Computed values

Task: estimate the PBE result for scheelite hafnium germanate.
Answer: volume of the conventional unit cell (Z = 4) 251.9 Å³ and volume per atom 10.50 Å³

Task: estimate the LDA result for Cr3Si-type trimolybdenum silicide.
Answer: volume of the conventional unit cell 113.3 Å³ and number of formula units Z 2

Task: estimate the EAM (force field) result for CoTaTi (Ima2).
Answer: volume of the conventional unit cell 187.2 Å³ and number of formula units Z 4

Q: What does r2SCAN give for GeMg2Pt (P2_1/m)?
A: The volume of the conventional unit cell (Z = 2) is 143.3 Å³ and the volume per atom is 17.91 Å³.

Task: estimate the r2SCAN result for Ag2H6O10SSe (P1).
Answer: volume of the conventional unit cell 232.7 Å³, number of atoms in the cell 20 and volume per atom 11.63 Å³

Q: What does PBEsol give for CoGePtSi (P2_1)?
A: The volume of the conventional unit cell (8 atoms) is 109.1 Å³ and the volume per atom is 13.64 Å³.

Task: estimate the HISS result for As3In4N (Amm2).
Answer: volume of the conventional unit cell 387.4 Å³ and number of atoms in the cell 16

Task: estimate the SCAN result for CeCuZn (Imm2).
Answer: volume of the conventional unit cell (Z = 4) 228.5 Å³

Q: What does HSE06+D3 give for CaS2 (P63/mmc)?
A: The volume of the conventional unit cell (Z = 2) is 160.7 Å³.

Q: What does PBEsol give for Al16Co7Zr6 (Fm-3m)?
A: The volume of the conventional unit cell is 1699 Å³ and the number of atoms in the cell is 116.

Q: What does PET-OMat-S (machine-learned potential) give for CN4Nb3V2 (P3m1)?
A: The volume of the conventional unit cell is 102.8 Å³ and the number of formula units Z is 1.

Task: estimate the r²SCAN+rVV10 result for Be2S3Zn (P2_1).
Answer: volume of the conventional unit cell (36 atoms) 571.7 Å³

Q: What does r²SCAN+rVV10 give for Al3CuMg (Pmma)?
A: The volume of the conventional unit cell is 328.8 Å³, the number of atoms in the cell is 20 and the volume per atom is 16.44 Å³.

Task: estimate the r2SCAN result for RhAl (rhodium aluminide) (P3m1).
Answer: volume of the conventional unit cell (4 atoms) 57.42 Å³

Task: estimate the PBEsol result for As2BrCClSr2 (Cm).
Answer: volume of the conventional unit cell 397.9 Å³ and number of atoms in the cell 14

Q: What does r2SCAN give for Ba3LaO9Sb2 (P-3m1)?
A: The volume of the conventional unit cell (15 atoms) is 239.7 Å³ and the volume per atom is 15.98 Å³.

Task: estimate the PBEsol result for TiGeC2 (P63mc).
Answer: volume of the conventional unit cell (8 atoms) 99.37 Å³

Q: What does r2SCAN give for Li2O3Ta (P2_1/m)?
A: The volume of the conventional unit cell is 228.2 Å³ and the number of atoms in the cell is 24.

Q: What does r2SCAN give for Ag2AuIn (P-6m2)?
A: The volume of the conventional unit cell is 75.29 Å³ and the number of atoms in the cell is 4.

Task: estimate the r2SCAN result for Ir5Ta (C2/m).
Answer: volume of the conventional unit cell (Z = 2) 176.2 Å³ and volume per atom 14.69 Å³

Q: What does r2SCAN give for AgGaTeS (I212121)?
A: The volume of the conventional unit cell is 411.0 Å³ and the number of atoms in the cell is 16.

Q: What does r2SCAN give for Rb2SnF6 (rubidium hexafluorostannate) (P-3m1)?
A: The volume of the conventional unit cell (9 atoms) is 151.3 Å³ and the volume per atom is 16.81 Å³.

Q: What does PET-OMAD-S (machine-learned potential) give for C5HfNb2Ta2 (Cm)?
A: The volume of the conventional unit cell is 223.9 Å³, the number of atoms in the cell is 20 and the volume per atom is 11.20 Å³.

Q: What does SCAN give for hcp technetium?
A: The volume of the conventional unit cell (2 atoms) is 28.17 Å³ and the volume per atom is 14.08 Å³.